According to PBEsol+DMFT, TaNbP4 [P1] has an electronic heat capacity coefficient γ of 0.564 mJ/(mol K²).

At the PBEsol+DMFT level, Ti₂Al₃ [No. 69] shows an electronic heat capacity coefficient γ of 8.885 mJ/(mol K²).

At the PBEsol+DMFT level, Pt2Co4AlGa5 [I4/mmm] shows an electronic heat capacity coefficient γ of 11.54 mJ/(mol K²).

At the PBEsol+DMFT level, Ti₂Mo [No. 139] shows an electronic heat capacity coefficient γ of 14.622 mJ/(mol K²).

At the PBEsol+DMFT level, Ta₁₂FeOs₃ [No. 139] shows an electronic heat capacity coefficient γ of 25.28 mJ/(mol K²).

At the PBEsol+DMFT level, NbAg₂Au₂ [No. 8] shows an electronic heat capacity coefficient γ of 15.155 mJ/(mol K²).

According to PBEsol+DMFT, CaF2-type CoSi₂ has an electronic heat capacity coefficient γ of 2.547 mJ/(mol K²). When it is measured, the Sommerfeld coefficient is 3.69 mJ/(mol K²) (low-temperature specific heat).

At the PBEsol+DMFT level, VNi₅ [No. 65] shows an electronic heat capacity coefficient γ of 19.086 mJ/(mol K²).

At the PBEsol+DMFT level, the (110) surface of LiBa2RuO6 [Fm-3m] (11.3 Å film) shows an electronic heat capacity coefficient γ of 26.93 mJ/(mol K²).

According to PBEsol+DMFT, NaFeP [P4/nmm] (at 1.5 GPa) has an electronic heat capacity coefficient γ of 3.666 mJ/(mol K²).

At the PBEsol+DMFT level, V3S2 [I4/mmm] shows an electronic heat capacity coefficient γ of 8.815 mJ/(mol K²).

According to PBEsol+DMFT, NiAl₄Si [No. 123] has an electronic heat capacity coefficient γ of 4.938 mJ/(mol K²).

According to PBEsol+DMFT, Co₃Ni₂AgAl₁₅ [No. 8] has an electronic heat capacity coefficient γ of 35.34 mJ/(mol K²).

At the PBEsol+DMFT level, V₅S₄ [No. 87] (+0.5% uniaxial deformation along [001]) shows an electronic heat capacity coefficient γ of 19.350 mJ/(mol K²).

According to PBEsol+DMFT, ZrNiAl [No. 194] has an electronic heat capacity coefficient γ of 3.900 mJ/(mol K²).

According to PBEsol+DMFT, Ni2C [P42/mnm] (on the lattice of Ni2N) has an electronic heat capacity coefficient γ of 2.925 mJ/(mol K²).

At the PBEsol+DMFT level, the ZrNb₂C₃ (010) surface [No. 71] (4.5 Å thick) shows an electronic heat capacity coefficient γ of 4.128 mJ/(mol K²).

According to PBEsol+DMFT, Ti₂C [No. 164] has an electronic heat capacity coefficient γ of 4.935 mJ/(mol K²).

At the PBEsol+DMFT level, C54 TiSi2 [Fddd] (+1% biaxial strain in the (010) plane) shows an electronic heat capacity coefficient γ of 2.982 mJ/(mol K²). In the lab, unstrained TiSi2 (face-centred orthorhombic, Fddd) shows a Sommerfeld coefficient of 3.36 mJ/(mol K²) (single crystal, low-temperature heat capacity).

According to PBEsol+DMFT, Ru₂Ir₂Co₃ [No. 8] has an electronic heat capacity coefficient γ of 52.066 mJ/(mol K²).

At the PBEsol+DMFT level, L12 Pt3Ni [Pm-3m] (+4.5% shear strain between [110] and [001]) shows an electronic heat capacity coefficient γ of 25.944 mJ/(mol K²).

According to PBEsol+DMFT, Ta₅Fe₄Cu [No. 123] has an electronic heat capacity coefficient γ of 69.50 mJ/(mol K²).

According to PBEsol+DMFT, Nb₂Pt₃ [No. 139] (in the unit cell of Hf₂Pt₃) has an electronic heat capacity coefficient γ of 15.175 mJ/(mol K²).

At the PBEsol+DMFT level, V₃Nb₃Pt₂ [No. 155] shows an electronic heat capacity coefficient γ of 45.088 mJ/(mol K²).